Task: estimate the r2SCAN+U result for triclinic VCoO3 (#2).
Answer: first-order pressure coefficient of the electronic gap -9.9 meV/GPa, computed volumetric deformation potential of the energy gap 1.81 eV, computed logarithmic volume derivative of the minimum direct bandgap 2.03 eV, logarithmic volume derivative of the magnetic moment 0.20 and hydrostatic bulk modulus 183 GPa

Q: What does r2SCAN+rVV10 give for hexagonal MoW7Se16 (#187)?
A: The first-order pressure coefficient of the electronic gap is -84.9 meV/GPa, the computed volumetric deformation potential of the energy gap is 3.34 eV and the hydrostatic bulk modulus is 39.3 GPa.

Task: estimate the r²SCAN result for cubic Ca4SiP4 (#218).
Answer: first-order pressure coefficient of the electronic gap -26.3 meV/GPa, computed volumetric deformation potential of the energy gap 1.61 eV, computed logarithmic volume derivative of the minimum direct bandgap 1.61 eV and hydrostatic bulk modulus 61.3 GPa

Q: What does r2SCAN+rVV10 give for triclinic C2H7O2N3 (#2)?
A: The first-order pressure coefficient of the electronic gap is -70.4 meV/GPa, the computed volumetric deformation potential of the energy gap is 1.68 eV, the computed logarithmic volume derivative of the minimum direct bandgap is 1.80 eV and the hydrostatic bulk modulus is 23.8 GPa.